La5Y3As8 (R-3m) by r²SCAN+rVV10 => hull distance 18 meV per atom, crystal binding energy relative to isolated atoms 5.48 eV/atom, DOS at the Fermi level 0.05 per eV per atom, bare Sommerfeld coefficient 1.9 mJ/(mol K²), crystal density 5.89 g/cm3
MgCd3O4 (Pmmm) by DFT (r2SCAN) => heat capacity at constant volume (50 K) 36.8 J/(mol K), heat capacity at constant volume (100 K) 88.8 J/(mol K), heat capacity at constant volume (200 K) 148.8 J/(mol K), heat capacity at constant volume (298 K) 172.8 J/(mol K), heat capacity at constant volume (600 K) 192.0 J/(mol K), heat capacity at constant volume (1000 K) 196.8 J/(mol K)
RhPtCuGa (F-43m) by DFT (r2SCAN) => hull distance 0.0 meV per atom, crystal binding energy relative to isolated atoms 4.96 eV/atom, DOS at the Fermi level 0.33 per eV per atom, bare Sommerfeld coefficient 3.08 mJ/(mol K²), crystal density 13.32 g/cm3, ΔEf with SOC -0.480 eV/atom
ordered ScTe0.75Se0.25 (Cmmm) by DFT (r2SCAN) => hull distance 73 meV per atom, crystal binding energy relative to isolated atoms 4.58 eV/atom, DOS at the Fermi level 0.62 per eV per atom, bare Sommerfeld coefficient 2.92 mJ/(mol K²), crystal density 5.49 g/cm3, ΔEf with SOC -1.396 eV/atom
amorphous W63Ir37 by DFT (r2SCAN) (remark: a learned potential made the glass; some cells are partly ordered) => DOS at the Fermi level 0.67 per eV per atom, unrenormalized Sommerfeld coefficient γ 1.9 ×10⁻⁴ k_B/K per atom
BaSnBi (Cmcm) by r²SCAN+rVV10 => hull distance 57 meV per atom, crystal binding energy relative to isolated atoms 3.46 eV/atom, DOS at the Fermi level 0.37 per eV per atom, bare Sommerfeld coefficient 2.58 mJ/(mol K²), crystal density 7.30 g/cm3, ΔEf with SOC -0.723 eV/atom
SnVSe4 (C2/m) by r²SCAN+rVV10 => hull distance 77 meV per atom, crystal binding energy relative to isolated atoms 3.77 eV/atom, DOS at the Fermi level 0.57 per eV per atom, bare Sommerfeld coefficient 8.04 mJ/(mol K²), crystal density 5.78 g/cm3, ΔEf with SOC -0.572 eV/atom
TiAl2 (P6/mmm) by PBEsol+DMFT => electronic specific heat coefficient Cel/T 8.763 mJ/(mol K²)
Co5CuAl4 (P4/mmm) by PBEsol+DMFT => electronic specific heat coefficient Cel/T 20.77 mJ/(mol K²)
ordered Hf0.5Ti1.5Mn (P4/mmm) by PBEsol+DMFT => electronic specific heat coefficient Cel/T 9.873 mJ/(mol K²)
MgIn3 (Pm-3m) by DFT-PBEsol => lowest ω_opt(Γ) (< 0 if imaginary) 66.17 cm^-1, coefficient of linear expansion at 300 K averaged over the three principal axes 26.43 ppm/K, macroscopic Grüneisen parameter at 300 K 2.111, Cp (300 K) 103.96 J/(mol K), 298.15 K entropy 196.16 J/(mol K)
Ti2NbN3 (Immm) by DFT (r2SCAN) => hull distance 67 meV per atom, crystal binding energy relative to isolated atoms 6.70 eV/atom, DOS at the Fermi level 0.42 per eV per atom, bare Sommerfeld coefficient 5.88 mJ/(mol K²), crystal density 6.44 g/cm3